First-principles data

PBE+D3 predicts that Sr₂YNbO₆ (space group P2₁/c, #14) has a volume of the unit cell (Z = 2) of 281.2 Å³.